V2MoSi6 [C222] / r²SCAN / total magnetic moment per formula unit: 0.00 μ_B
Li4YMgN3 [C222] / r²SCAN / net magnetic moment: 0.00 μB/formula unit
La4Al5Si3H4 [Pmm2] / r²SCAN / magnetic moment: 0.00 μB per formula unit
CeCuIn2 [Cmcm] / PBEsol (remark: another spin order may be lower) / net magnetic moment: 0.89 μB per formula unit
TaTiCo4Al2 [P4/mmm] / PBEsol+SOC / total spin moment: 2.88 μB per formula unit
Heusler Co2MnSb / LDA / magnetic moment per formula unit: 5.31 μB
CrSb2O6 [P4_2/mnm] / HSE06 (remark: another spin order may be lower) / total magnetic moment: 2.91 μB per formula unit
Fe3Sn2 [R-3m] / SCAN / magnetic moment: 6.85 μB/formula unit